Simulation summary

[DFT-r2SCAN] ordered Mg0.5Cd0.5O (space group #160) (remark: signs depend on the cell's orientation): lattice contribution to the linear electro-optic coefficient r22 = -0.08 pm/V, lattice contribution to the linear electro-optic coefficient r51 = 0.08 pm/V, lattice contribution to the linear electro-optic coefficient r13 = -0.60 pm/V, lattice contribution to the linear electro-optic coefficient r33 = -2.07 pm/V
[DFT-r2SCAN] AgLa3SiSe7 (space group #173): electron band mass = 1.10 m_0
[PET-OMat-S (machine-learned potential)] RhCu7 (space group Fm-3m): mean atomic volume = 12 Å³ per atom
[r²SCAN+rVV10] Bi (0001) coating on polar orthorhombic hafnia-structured ZrO2 (100): interfacial separation = 2.37 Å
[r²SCAN+rVV10] C18H20Ag2N8 (space group #2): electron DOS mass mde = 4.6 m_0, Nc at room temperature = 2.5e+20 per cm³, energy separation to the next conduction band = 1.07 eV, effective mass of holes = 5.7 m_0, m*_DOS,h = 8.2 m_0, effective valence band density of states (300 K) = 5.9e+20 per cm³
[DFT-HSE06] Zn3HgSTe3 (space group #160): computed lowest direct band-gap energy E_dir = 0.571 eV
[r²SCAN with HSE06 band edges] Ruddlesden–Popper Sr3Ti2O7 (space group I4/mmm), Ti on Sr's site, site 4e at 0 0 0.18, in the growth that favours it most (remark: further charges may be stable): energy of formation for net charge +2 with the electron chemical potential at the VBM = -5.16 eV, energy of formation for net charge +1 with the electron chemical potential at the VBM = -2.03 eV
[DFT-PBEsol] ScAu2Cd intermetallic (space group #225), using the CeAu2Cd cell parameters: mean nearest-neighbour distance = 3.021 Å, average nearest-neighbor distance at the 8-coordinate Sc site = 3.021 Å
[MACE-MPA-0 (machine-learned potential)] ScAu8Ga2 (space group P-1) (remark: without LO-TO splitting): highest-frequency Γ mode without LO–TO splitting = 187 cm-1
[r²SCAN+U] Li2FeBr4 (lithium iron bromide) (space group #65): magnetization M = 0.0 μ_B/atom
[DFT-r2SCAN] YLu3S8 (yttrium lutetium sulfide) (space group #1): lowest optical phonon frequency at Γ (imaginary shown as negative) = 66.74 cm-1, ⟨ε∞⟩ = 6.412, directionally averaged long-wavelength refractive index = 2.532
[DFT-r2SCAN] tetragonal Cu3YBa2O6 (space group #123): EFG Vzz (Ba) = 13.7 ×10²¹ V/m², ηQ(Ba) = 0.00, Ba quadrupolar coupling magnitude = 78.2 MHz, highest Ba NQR frequency = 39.1 MHz, EFG Vzz (Y) = -2.03 ×10²¹ V/m², ηQ(Y) = 0.00
[DFT-r2SCAN] Sr2CePaN4 (space group P2/m): magnetization M = 0.1 μ_B/atom
[DFT-HSE06] ordered Sn0.5Ge0.5O2 (space group #65), germanium self-interstitial (remark: further charges may be stable): (+4/+2) thermodynamic transition level above the valence band edge = 2.21 eV, (+4/+2) thermodynamic transition level below the conduction band edge = 0.76 eV, (+2/+1) thermodynamic transition level above the valence band edge = 2.89 eV, (+2/+1) thermodynamic transition level below the conduction band edge = 0.08 eV, (+1/0) thermodynamic transition level above the valence band edge = 2.95 eV, (+1/0) thermodynamic transition level below the conduction band edge = 0.02 eV
[DFT-r2SCAN] RbLiMoO4 (rubidium lithium molybdenum oxide) (space group #9) (remark: signs depend on the cell's orientation): lattice contribution to the linear electro-optic coefficient r62 = 0.53 pm/V, lattice contribution to the linear electro-optic coefficient r33 = 0.29 pm/V, lattice contribution to the linear electro-optic coefficient r53 = -0.43 pm/V, lattice contribution to the linear electro-optic coefficient r31 = -0.18 pm/V, lattice contribution to the linear electro-optic coefficient r51 = -0.24 pm/V, lattice contribution to the linear electro-optic coefficient r23 = -0.31 pm/V
[DFT-r2SCAN] Zr5C3As2 (space group #166): partial DOS of Zr 4d states at EF per eV and Zr atom = 0.57, partial DOS of C 2p states at EF per eV and C atom = 0.11, partial DOS of As 4s states at EF per eV and As atom = 0.011, partial DOS of As 4p states at EF per eV and As atom = 0.30